Computed values

DFT (r2SCAN) gives CaSnB (P-6m2, hexagonal) a states at the Fermi level per eV per atom of its element (Ca 3d) of 0.45, a states at the Fermi level per eV per atom of its element (B 2p) of 0.22, a states at the Fermi level per eV per atom of its element (Sn 5s) of 0.016 and a states at the Fermi level per eV per atom of its element (Sn 5p) of 0.14.
r²SCAN+U gives MnOF (Pm) a states at the Fermi level per eV per atom of its element (Mn 3d) of 0.094, a states at the Fermi level per eV per atom of its element (O 2p) of 0.058 and a states at the Fermi level per eV per atom of its element (F 2p) of 0.012.
DFT (r2SCAN) gives Zr4TiZn7 (P-1, triclinic) a states at the Fermi level per eV per atom of its element (Zr 4d) of 0.93, a states at the Fermi level per eV per atom of its element (Ti 3d) of 1.14 and a states at the Fermi level per eV per atom of its element (Zn 3d) of 0.016.
r²SCAN+rVV10 gives AgSeBr4 (C2/c, monoclinic) a states at the Fermi level per eV per atom of its element (Ag 4d) of 0.17, a states at the Fermi level per eV per atom of its element (Se 4p) of 0.66 and a states at the Fermi level per eV per atom of its element (Br 4p) of 0.21.
DFT (r2SCAN) gives La2Si (C2/m, monoclinic) a states at the Fermi level per eV per atom of its element (La 5d) of 0.35, a states at the Fermi level per eV per atom of its element (La 4f) of 0.031 and a states at the Fermi level per eV per atom of its element (Si 3p) of 0.075.
DFT (r2SCAN) gives CaZn6Si2 (P4/mmm, tetragonal) a states at the Fermi level per eV per atom of its element (Ca 3d) of 0.27, a states at the Fermi level per eV per atom of its element (Zn 3d) of 0.008 and a states at the Fermi level per eV per atom of its element (Si 3p) of 0.23.
DFT (r2SCAN) predicts that Y5Rh2Sn (I4/mcm, tetragonal) has a states at the Fermi level per eV per atom of its element (Y 4d) of 1.01, a states at the Fermi level per eV per atom of its element (Rh 4d) of 0.38, a states at the Fermi level per eV per atom of its element (Sn 5s) of 0.009 and a states at the Fermi level per eV per atom of its element (Sn 5p) of 0.36.
DFT (r2SCAN) gives LaCu6P2 (P4/mmm, tetragonal) a states at the Fermi level per eV per atom of its element (La 5d) of 0.89, a states at the Fermi level per eV per atom of its element (La 4f) of 0.10, a states at the Fermi level per eV per atom of its element (Cu 3d) of 0.11 and a states at the Fermi level per eV per atom of its element (P 3p) of 0.26.